Within r2SCAN, tetragonal Mg3Ag2P2S (P4/mmm) is found to have a unit cell volume (Z = 1) of 143.5 Å³.